Computed values

compound; symmetry; method; remark; result
Ge9Si; I-4m2; Tersoff (force field); -; "cell volume 446.9 Å³; number of atoms in the cell 20"
In₃Lu₂Zn₃; Pmm2, orthorhombic; WC; -; volume of the conventional unit cell (Z = 1) 159.5 Å³
BPd₂; P6₃/mmc, hexagonal; AM05; -; "volume of the unit cell 72.23 Å³; number of atoms in the cell 6"
BiSb3Te6; Pm; r2SCAN+D3(BJ); -; conventional cell volume (Z = 1) 333.6 Å³
ordered Ga₀.₂₅Al₀.₇₅P₀.₇₅Sb₀.₂₅; Cm, monoclinic; DFT-r2SCAN; -; unit-cell volume (16 atoms) 360.3 Å³
Ag₃NpS₄; P2/c, monoclinic; DFT-r2SCAN; -; "conventional cell volume 325.0 Å³; number of atoms in the cell 16"
HfOS; P-4m2, tetragonal; DFT (LDA); doubtful: it relaxed to a cell whose proportions differ from the given one's by over 8%; "conventional cell volume (Z = 2) 105.3 Å³; volume per atom 17.54 Å³"
LuSb₂Te₂Y₃; Cm, monoclinic; HISS; -; "unit-cell volume 463.7 Å³; number of formula units Z 2"
GdCu3O3; P2221; DFT-r2SCAN; -; conventional cell volume (28 atoms) 388.9 Å³
In₅Zn; C2/m, monoclinic; DFT-PBEsol; -; "volume of the unit cell (Z = 2) 286.0 Å³; volume per atom 23.83 Å³"
As₂Zn₃; P4₂/nmc, tetragonal; DFT-HSE06; -; unit cell volume (Z = 8) 840.4 Å³
Co₄Ga₄Hf₄Ir₃Rh; P-43m, cubic; PET-OMat-S (machine-learned potential); -; "unit cell volume 239.6 Å³; number of formula units Z 1"
cubic SrSnO3; Pm-3m; r2SCAN-L; -; "cell volume 67.70 Å³; number of formula units Z 1"
GeInSb; P3m1, trigonal; DFT-r2SCAN; -; "cell volume V (3 atoms) 78.04 Å³; volume per atom 26.01 Å³"
MgO₃Ti; R3m, rhombohedral; MACE-MPA-0 (machine-learned potential); -; "volume of the conventional unit cell (hexagonal axes) 182.1 Å³; number of atoms in the cell 15"
Cs2CrSnCl6; C2/c; r2SCAN+U+rVV10; -; "cell volume 1253 Å³; number of atoms in the cell 40"
As₄Cd₂GeSi; I-42m, tetragonal; DFT-r2SCAN; -; "unit cell volume 395.3 Å³; number of formula units Z 2"
CaFeO3; Pnma; DFT-r2SCAN; -; "cell volume V 210.6 Å³; number of formula units Z 4"
BaRaSe₂; R-3m, rhombohedral; DFT-PBEsol; -; unit cell volume (hexagonal axes, 12 atoms) 440.7 Å³
cubic Laves phase HoIr₂; -; r2SCAN+rVV10; -; "cell volume V 418.6 Å³; number of atoms in the cell 24"
NiPSc; Pnma, orthorhombic; DFT-r2SCAN; -; "conventional cell volume (12 atoms) 166.4 Å³; volume per atom 13.87 Å³"
Bi₂Ca₃Ge₃O₁₂; Ia-3d, cubic; DFT-r2SCAN; -; "unit cell volume 2186 Å³; number of atoms in the cell 160; volume per atom 13.66 Å³"
Br₆Mg₂Ni; C2/m, monoclinic; HSE06+D3; -; "unit cell volume 476.0 Å³; number of formula units Z 2"
CHfTa₂; Cmcm, orthorhombic; DFT-PBEsol; -; cell volume V (16 atoms) 250.5 Å³